First-principles data

Calculations on tetragonal RbNaLiCuTe2 in No. 99 with HSE06+D3 yield a unit-cell volume (Z = 2) of 298.6 Å³. With DFT (r2SCAN), we obtain for tetragonal HfIrAl5 in No. 123 a unit cell volume of 117.7 Å³ and a number of atoms in the cell of 7. Calculations on tetragonal In2O2Te in No. 139 with DFT (PBEsol) yield a unit cell volume (Z = 2) of 173.6 Å³ and a volume per atom of 17.36 Å³. Calculations on orthorhombic tantalum monoboride (TaB) in No. 63 with HSE03 yield a conventional cell volume of 89.61 Å³, a number of atoms in the cell of 8 and a volume per atom of 11.20 Å³.